Computed values

* K2TeO4 (I-42m, No. 121): DFT (r2SCAN) unit cell volume (14 atoms) 365.7 Å³, volume per atom 26.12 Å³
* InAl3AsSb3 (P3m1, No. 156): DFT (PBEsol) unit cell volume (8 atoms) 230.3 Å³
* Ni2CuAl (Pmmm, No. 47): DFT (PBEsol) cell volume V (4 atoms) 44.85 Å³
* CoGa3 (P42/mnm, No. 136): PET-OMat (a learned potential that was trained on PBE), at its own relaxed structure and not DFT's unit-cell volume 255.5 Å³, number of formula units Z 4
* YCo2Si2 (I4/mmm, No. 139): DFT (r2SCAN) unit-cell volume (10 atoms) 144.3 Å³
* C16H11BrO (P21/c, No. 14): rVV10 cell volume V 1190 Å³, number of formula units Z 4
* Ba2Pb2SbSe2Br (I4/mmm): optB88-vdW cell volume (Z = 2) 595.0 Å³, volume per atom 37.19 Å³
* LaTa2O5N (Pnma): hybrid DFT (HSE06) volume of the conventional unit cell 469.1 Å³, number of formula units Z 4